We ran PBEsol, harmonic on tetragonal BeInAlTe4 in #82 and found that its top of the phonon spectrum by PBEsol is 476 cm⁻¹, its most imaginary phonon (negative, or 0 if there is none) by PBEsol is 0 cm⁻¹, its frequency of the lowest optical phonon at the zone's centre by PBEsol (negative if imaginary) is 58 cm⁻¹, its harmonic heat capacity at 298 K by PBEsol is 160.3 J/(mol K), its mean frequency of In's vibrations by PBEsol is 115 cm⁻¹ and its root-mean-square displacement of In along one axis at 298 K by PBEsol is 0.119 Å. When rhombohedral K4ZnP2 in #166 is calculated with PBEsol, harmonic, the top of the phonon spectrum by PBEsol is 438 cm⁻¹, the most imaginary phonon (negative, or 0 if there is none) by PBEsol is 0 cm⁻¹, the frequency of the lowest optical phonon at the zone's centre by PBEsol (negative if imaginary) is 53 cm⁻¹, the harmonic heat capacity at 298 K by PBEsol is 166.6 J/(mol K), the mean frequency of K's vibrations by PBEsol is 99 cm⁻¹ and the root-mean-square displacement of K along one axis at 298 K by PBEsol is 0.178 Å. In experiments on HgTe (F-43m), the heat capacity is 53.8 J/(mol K) (300 K). We ran PBEsol, harmonic on zinc-blende HgTe and found that its top of the phonon spectrum by PBEsol is 142 cm⁻¹, its most imaginary phonon (negative, or 0 if there is none) by PBEsol is 0 cm⁻¹, its lowest optical phonon at Γ (negative if imaginary) by PBEsol is 109 cm⁻¹, its harmonic heat capacity at 298 K by PBEsol is 49.0 J/(mol K), its mean frequency of Te's vibrations by PBEsol is 108 cm⁻¹ and its root-mean-square displacement of Te along one axis at 298 K by PBEsol is 0.142 Å.